Calculated properties

Calculations on Mg3ZnO4 [Cm] with PBEsol yield a compression modulus of 126 GPa. With r²SCAN+rVV10, we obtain for K2Te5 [Cmcm] a compression modulus of 21 GPa. Measurements on ScAl3 (L1_2, Pm-3m) at ambient pressure find a bulk modulus of 99 GPa (298 K). Calculations on L12 ScAl3 (at 10 GPa) with PBEsol yield a compression modulus of 130 GPa. With r2SCAN, we obtain for GdYAu [Pnma] a compression modulus of 64 GPa.